Sc-Hf-Zn compound ScHfZn (No. 107) by r2SCAN => free-carrier plasma energy without interband screening 3.20 eV, smallest eigenvalue of the unscreened plasma frequency tensor 2.01 eV, energy of the lowest-lying plasmon 14.82 eV, LSPR quality factor −ε′/ε″ (λ = 633 nm) 0.03, solar absorptance of an opaque sample 44 %, T_lum (film thickness 10 nm) 27 %
Ti-V-Cu compound TiV2Cu (No. 99) by r2SCAN => free-carrier plasma energy without interband screening 2.77 eV, smallest eigenvalue of the unscreened plasma frequency tensor 2.38 eV, energy of the lowest-lying plasmon 15.08 eV, solar absorptance of an opaque sample 41 %, T_lum (film thickness 10 nm) 18 %, spectral width of the indefinite-permittivity range 0.00 eV